Simulation summary

## L21 Ru₂MnGa
r²SCAN results
mean linear thermal expansion (1000 K): 10.3 ppm/K
mean linear thermal expansion (1300 K): 10.6 ppm/K

## O8 Ru3 Ti1 in Immm
r²SCAN results
mean linear thermal expansion (1000 K): 6.7 ppm/K
mean linear thermal expansion (1300 K): 6.8 ppm/K

## wolframite-type indium tantalate
r²SCAN results
mean linear thermal expansion (1000 K): 5.7 ppm/K
mean linear thermal expansion (1300 K): 5.8 ppm/K

## Fe1 Si1 Ta1 in Pnma
r²SCAN results
mean linear thermal expansion (100 K): 3.7 ppm/K
mean linear thermal expansion (200 K): 6.1 ppm/K
mean linear thermal expansion (300 K): 6.9 ppm/K
mean linear thermal expansion (400 K): 7.3 ppm/K
mean linear thermal expansion (500 K): 7.5 ppm/K
mean linear thermal expansion (700 K): 7.6 ppm/K

## zinc-blende GeSi in F-43m
r²SCAN results
mean linear thermal expansion (100 K): 1.0 ppm/K
mean linear thermal expansion (200 K): 3.4 ppm/K
mean linear thermal expansion (300 K): 4.5 ppm/K
mean linear thermal expansion (400 K): 5.0 ppm/K
mean linear thermal expansion (500 K): 5.3 ppm/K
mean linear thermal expansion (700 K): 5.5 ppm/K

## Hf5Ge3 in P63/mcm
r²SCAN results
mean linear thermal expansion (100 K): 5.7 ppm/K
mean linear thermal expansion (200 K): 7.4 ppm/K
mean linear thermal expansion (300 K): 7.8 ppm/K
mean linear thermal expansion (400 K): 8.0 ppm/K
mean linear thermal expansion (500 K): 8.1 ppm/K
mean linear thermal expansion (700 K): 8.2 ppm/K

## zinc-blende cadmium sulfide
r²SCAN results
mean linear thermal expansion (1000 K): 4.9 ppm/K
mean linear thermal expansion (1300 K): 4.9 ppm/K

## cubic barium fluoride
r²SCAN results
mean linear thermal expansion (100 K): 11.0 ppm/K
mean linear thermal expansion (200 K): 16.5 ppm/K
mean linear thermal expansion (300 K): 18.0 ppm/K
mean linear thermal expansion (400 K): 18.6 ppm/K
mean linear thermal expansion (500 K): 18.8 ppm/K
mean linear thermal expansion (700 K): 19.1 ppm/K